Computed values

CaAgAu₂Zn₂ (space group P3̄m1) by r2SCAN => daylight through a 10 nm film 31 %, width of hyperbolic range 0.00 eV, mean interband ε2 from 800 to 2500 nm 40
Hf₂ZrTiN₄ (space group P2/m) by r2SCAN => daylight through a 10 nm film 58 %, width of hyperbolic range 0.00 eV, mean interband ε2 from 800 to 2500 nm 21